Computed values

When LaYS$_3$ (lanthanum yttrium sulfide) [P2$_1$/m] is calculated with r2SCAN meta-GGA, the volume of the conventional unit cell is 252.6 Å³, the number of formula units Z is 2 and the volume per atom is 25.26 Å³.
We ran r2SCAN meta-GGA on Y$_2$Pt$_2$Sn$_3$ [P-1] and found that its unit-cell volume is 157.3 Å³ and its number of atoms in the cell is 7.
We ran EAM (force field) on WTa5Ti2 [P-4m2] and found that its unit cell volume (Z = 1) is 144.1 Å³.
We ran MACE-MPA-0 (machine-learned potential) on KLaSn$_2$O$_6$ [Imm2] and found that its volume of the unit cell (Z = 2) is 274.1 Å³.
When Li$_4$V$_4$Os$_4$Sn$_3$Pb [P-43m] is calculated with DFT (PBEsol), the conventional cell volume is 235.9 Å³ and the number of atoms in the cell is 16.
When Ta$_6$GaSi [Pm-3] is calculated with PET-OMat-S (machine-learned potential), the cell volume is 137.7 Å³ and the number of formula units Z is 1.
We ran DFT (PBEsol) on CsYTe$_2$ [R-3m] and found that its volume of the unit cell (hexagonal axes) is 453.0 Å³ and its number of atoms in the cell is 12.
We ran vdW-DF3-opt2 on Sr$_2$Zn$_4$AlGaGe$_2$ [Amm2] and found that its conventional cell volume is 399.9 Å³, its number of formula units Z is 2 and its volume per atom is 19.99 Å³.